r²SCAN+rVV10 predicts that Tl$_4$ZnCl$_6$ in Cc has an average QTAIM charge of Tl of 0.74 e, an average QTAIM charge of Zn of 1.14 e and an average QTAIM charge of Cl of -0.69 e.
DFT-r2SCAN predicts that TaW$_2$ in C2/m has a calculated band gap of 0.0 eV.
DFT-r2SCAN predicts that the Zr$_3$AsN(001) surface in Cmcm (terminated by half a layer of ZrAs, with Zr beneath) has a surface energy of 2.1 J/m2.
Slack's formula on r²SCAN's elastic constants gives Ca$_3$Al$_2$O$_6$ (tricalcium aluminate) in R$\bar{3}$ a lattice thermal conductivity at 300 K from the Slack model of 2.75 W/(m K).
DFT-HSE06 gives BaTa$_2$O$_6$ (barium metatantalate) in Fm$\bar{3}$m a calculated band gap of 3.4 eV. Measurements on BaTa2O6 (orthorhombic) find a band gap of 4.1 eV.
DFT-r2SCAN predicts that KLiMnN2 in C2/m has a mean-field ordering temperature of 1500 K and a magnon band width of 531 meV.
r²SCAN+rVV10 with HSE06 band edges predicts that the $\mathrm{Ag_{Sn}}$ defect in Ag$_2$SnTeS$_2$ in Imm2 (remark: further charges may be stable) has a number of singly occupied orbitals in the 0 charge state of 3, a number of singly occupied orbitals in the -1 charge state of 2 and a number of singly occupied orbitals in the -2 charge state of 1.
DFT-r2SCAN gives BaZn(SeO$_3$)$_2$ in P2$_1$/c (for T = 300 K) a median heat-carrier MFP of 6.0 nm, a median speed of heat-carrying phonons of 1.5 km/s and a median phonon scattering time for heat-carrying modes of 3.5 ps.
DFT-r2SCAN gives CoCrN$_2$ in I$\bar{4}$2d a principal component of the electric field gradient at the cobalt site of 1.18 ×10²¹ V/m², a cobalt electric field gradient (EFG) asymmetry parameter of 0.00, an absolute value of the nuclear quadrupole coupling constant of cobalt of 12.0 MHz, a highest NQR transition frequency for Co of 2.58 MHz, a principal component of the electric field gradient at the chromium site of -1.45 ×10²¹ V/m² and a chromium electric field gradient (EFG) asymmetry parameter of 0.00.
DFT-r2SCAN gives skutterudite CeFe4P12 a V/N of 14 A^3/atom.
r²SCAN+U gives vistepite (Mn$_4$SnH$_2$Si$_4$B$_2$O$_{18}$) a bulk modulus B$_0$ of 119 GPa.
HSE06+D3 gives C$_4$H$_{10}$N$_2$O$_2$ in Pnma ((100) in-plane biaxial strain of +1.6%) a calculated minimum direct energy gap of 6.117 eV, a direction-averaged hole mass m$_h$ (harmonic mean) of 3.553 m₀, an E$_{strain}$ of 0.507 meV/atom and a ⟨σ$_∥$⟩ (tension positive) of 0.779 GPa.